DFT results

## Na2CeMgTe4 [P2/m, #10]
r2SCAN+rVV10 results
mean atomic volume: 30.5 Å³ per atom

## Cu2MnCr3Se8 [R-3m, #166], absolute temperature 600 K
r2SCAN results
frequency below which phonons contribute 50% of κL: 45 1/cm
frequency below which phonons contribute 90% of κL: 105 1/cm

## C11H12N2O2 [P-1, #2]
r2SCAN+rVV10 results
dNN(H–N): 1.03 Å
dNN(C–H): 1.08 Å
dNN(C–O): 1.24 Å
dNN(C–N): 1.34 Å
closest C–C contact distance: 1.38 Å

## AlSbSe4 [C2/m, #12], neutral vacancy on the Se sublattice (next to 2 Al and 1 Sb), calculated in a cell of 36 atoms
rVV10 results
DOS within ~0.4 eV of EF: 0.426 states/eV per atom

## BaP15 [P-1, #2]
r2SCAN+rVV10 results
enthalpy of formation: -0.19 eV per atom

## HfPdCuSn [F-43m, #216]
PBEsol results
C44: 64.95 GPa
Poisson's ratio (Voigt–Reuss–Hill average): 0.401

## 1T-PtS2 [P-3m1]
r2SCAN+D3 results
enthalpy of formation: -0.45 eV per atom
expt.: formation enthalpy -108.8 kJ/mol, or -0.3759 eV/atom

## ScNiCoIn [F-43m, #216]
HSE06 results
enthalpy of formation: -0.52 eV per atom

## Hf2Ni2Bi [P4/mbm, #127]
r2SCAN results
number of electrons in occupied 6p states per Bi atom: 3.6
centroid of the occupied Bi 6p PDOS (EF = 0): -4.20 eV

## NbRuPtCu [Pmmm, #47]
r2SCAN results
absolute value of eQV_zz/h at the ruthenium nucleus: 80.7 MHz
max. NQR freq. (Ru): 22.2 MHz
EFG Vzz (Cu): -2.11 ×10²¹ V/m²
η of the EFG at Cu: 0.69
absolute value of eQV_zz/h at the copper nucleus: 11.2 MHz
max. NQR freq. (Cu): 6.03 MHz

## ErWB4 [Pbam, #55]
r2SCAN results
me* (DOS): 1.7 mₑ
effective density of states for electrons at T = 300 K: 5.4e+19 per cm³
CB1–CB2 separation: 0.06 eV
effective mass of a hole (m*h): 0.36 mₑ
valence-band density-of-states effective mass: 1.1 mₑ
valence band effective density of states Nv at 300 K: 2.7e+19 per cm³

## Mg4Pt3AuGa2 [C2, #5], (001) plane strained biaxially by +3%
PBEsol results
softest optical mode frequency at q = 0 (negative if unstable): 50.50 1/cm

## Mg2Ag5Al [Pbam]
r2SCAN results
volume-normalised absorption cross-section of a small spherical particle in water over 400–700 nm: 16 μm²/μm³
volume-normalised absorption cross-section of a small spherical particle in water over 700–1350 nm: 3.2 μm²/μm³

## CuAu3Ga2Al2Te8 [P-4, #81], temperature: 600, bands: hse06, carriers: holes, doping: 19
derived from AMSET without the carriers' screening of phonons (r2SCAN's bands fitted to HSE06's, with spin-orbit coupling), and from the phonons' Boltzmann equation (r2SCAN+rVV10) results
maximum p-type thermoelectric figure of merit at 600 K (κL scaled from 300 K): 2.27

## ScHf3Ru4 [Pmmm]
r2SCAN results
enthalpy of formation: -0.84 eV per atom

## Fr2PtH6 [Fm-3m, #225]
r2SCAN results
number of electrons in occupied 5d states per Pt atom: 8.8
centroid of the occupied Pt 5d PDOS (E_VBM = 0): -1.73 eV
number of electrons in occupied 1s states per H atom: 1.3
centroid of the occupied H 1s PDOS (E_VBM = 0): -1.39 eV